First-principles data

With PBEsol, we obtain for Zr2GeSiO8 (C2) a unit-cell volume of 582.9 Å³ and a number of formula units Z of 2.
Calculations on Sr2LaRuO6 (P21/c) with r2SCAN yield a unit-cell volume (20 atoms) of 293.4 Å³.
Calculations on chalcopyrite LiInSe2 with r2SCAN yield a unit-cell volume (Z = 4) of 421.3 Å³.
Calculations on CuAlSe2 (Amm2) with rev-vdW-DF2 yield a unit-cell volume (Z = 2) of 163.1 Å³.
With PET-MAD-S 1.6 (machine-learned potential), we obtain for A15 Mo3Pt (Pm-3n) a unit-cell volume (Z = 2) of 124.0 Å³.
Calculations on Au2Zn2In (I4/mmm) with PBEsol yield a unit-cell volume of 178.9 Å³ and a number of atoms in the cell of 10.
With PBE, we obtain for YTe (P-6m2) a unit-cell volume of 58.86 Å³ and a number of atoms in the cell of 2.
Calculations on Li2ClF (P4/mmm) with PBEsol yield a unit-cell volume of 50.81 Å³, a number of formula units Z of 1 and a volume per atom of 12.70 Å³.
Calculations on Ca4CrV3O12 (I41/a) with r²SCAN+U yield a unit-cell volume (160 atoms) of 1994 Å³ and a volume per atom of 12.46 Å³.
With PBEsol, we obtain for bcc K a unit-cell volume of 142.0 Å³ and a number of atoms in the cell of 2.
Calculations on CsRbCo2Cl6 (C2/c) with r²SCAN+U+rVV10 yield a unit-cell volume of 1332 Å³ and a number of atoms in the cell of 40.
With WC, we obtain for rock-salt GaN a unit-cell volume of 76.66 Å³, a number of formula units Z of 4 and a volume per atom of 9.582 Å³.
Calculations on Ca2Pt3Si5 (Ibam) with r2SCAN yield a unit-cell volume (40 atoms) of 688.0 Å³.
With PET-OMat-S (machine-learned potential), we obtain for BaCo3Pb2 (P6/mmm) a unit-cell volume (6 atoms) of 126.3 Å³.
Calculations on Mg3HfPd4 (P4/mmm) with r2SCAN yield a unit-cell volume of 132.3 Å³ and a number of atoms in the cell of 8.
Calculations on K2NiH6 (Fm-3m) with r²SCAN+rVV10 yield a unit-cell volume of 484.6 Å³ and a number of atoms in the cell of 36.
With PBEsol, we obtain for AsCrF6 (R-3) a unit-cell volume (hexagonal axes, Z = 3) of 320.2 Å³.
Calculations on RbKZnSn (P21/m) with r2SCAN yield a unit-cell volume of 298.9 Å³ and a number of atoms in the cell of 8.
Calculations on FeSi-type RuSi (P213) with PET-OMat-S (machine-learned potential) yield a unit-cell volume (Z = 4) of 106.1 Å³.
Calculations on FrOsF6 (R-3m) with HSE06 yield a unit-cell volume (hexagonal axes) of 497.2 Å³, a number of formula units Z of 3 and a volume per atom of 20.72 Å³.
Calculations on GaAlN2 (Cm) with PBEsol yield a unit-cell volume of 261.9 Å³, a number of formula units Z of 6 and a volume per atom of 10.91 Å³.
Calculations on Co2CdSi (Cmmm) with SevenNet-0 (machine-learned potential) yield a unit-cell volume (Z = 2) of 103.9 Å³ and a volume per atom of 12.99 Å³.
Calculations on LuAuO2 (R-3m) with HSE06 yield a unit-cell volume (hexagonal axes, 12 atoms) of 190.7 Å³.
With BEEF-vdW, we obtain for In2Te5(I) (Cc) a unit-cell volume of 1093 Å³, a number of formula units Z of 4 and a volume per atom of 39.03 Å³.
With PBEsol, we obtain for WCu6Ti5 (Cmmm) a unit-cell volume (24 atoms) of 333.0 Å³ and a volume per atom of 13.88 Å³.
With r2SCAN, we obtain for Cr3SnS8 (R-3m) a unit-cell volume (hexagonal axes, 36 atoms) of 716.8 Å³ and a volume per atom of 19.91 Å³.
With r²SCAN+rVV10, we obtain for CaScSb (P4/nmm) a unit-cell volume (Z = 2) of 162.1 Å³.
With PET-OMat-S (machine-learned potential), we obtain for In5AlAs4P2 (Pmm2) a unit-cell volume of 328.8 Å³ and a number of atoms in the cell of 12.
Calculations on zinc-blende BAs with HSE06 yield a unit-cell volume (Z = 4) of 108.6 Å³.
With r2SCAN, we obtain for VMoMn4 (C2) a unit-cell volume of 162.1 Å³ and a number of atoms in the cell of 12.
Calculations on YGe3 (Cmcm) with PBE yield a unit-cell volume of 335.2 Å³ and a number of atoms in the cell of 16.
Calculations on AgIn4AlSe8 (P-42m) with optPBE-vdW yield a unit-cell volume of 410.4 Å³ and a number of formula units Z of 1.